Formula  Symmetry  Theory  Result
orthorhombic WNbRu4Co2  Pmm2  SevenNet-0 (machine-learned potential)  volume of the unit cell 111.6 Å³; number of formula units Z 1
monoclinic MgHgZn8Se6Te4  C2  PBEsol  volume of the unit cell 1019 Å³; number of formula units Z 2
orthorhombic ordered Cd0.5Zn0.5Sb2  F222  PET-OMat-S (machine-learned potential)  unit cell volume 737.3 Å³; number of atoms in the cell 24
Mg4TiRh5  P4/mmm  r2SCAN  cell volume (Z = 1) 147.2 Å³; volume per atom 14.72 Å³
HgZn5S6  P3m1  Stillinger-Weber (force field)  unit cell volume (Z = 1) 247.5 Å³
GaAl2PAs2  P3m1  PBEsol  unit-cell volume 132.0 Å³; number of formula units Z 1; volume per atom 22.00 Å³
hexagonal YRu  P6_3/mmc  WC  unit-cell volume 89.52 Å³; number of formula units Z 2; volume per atom 22.38 Å³
monoclinic RbAlSi2O6  P2_1  r2SCAN  volume of the unit cell (Z = 2) 310.0 Å³